First-principles data

According to r²SCAN, Ti3O3N2 (space group Cmc2_1, orthorhombic) has a volume of 11 Å³ per atom.
According to HSE06, RaSrSe2 (space group R-3m, rhombohedral) has a volume of 35 Å³ per atom.
According to r²SCAN, NaScB14 (space group Imma, orthorhombic) has a volume of 8 Å³ per atom.
According to r2SCAN+D3(BJ)-ATM, Sr6Ca2N4Se (space group R3m, rhombohedral) has a volume of 26 Å³ per atom.
According to r²SCAN, Ca3Zn4Si4 (space group Immm, orthorhombic) has a volume of 20 Å³ per atom.
At the r²SCAN level, Sc5Ti3N8 (space group R-3m) shows a volume of 11 Å³ per atom.
According to r2SCAN+rVV10, TlIn5S6 (space group P21/m) has a volume of 25 Å³ per atom.
According to r2SCAN+rVV10, SrIn2Se4 (space group Fddd, orthorhombic) has a volume of 29 Å³ per atom.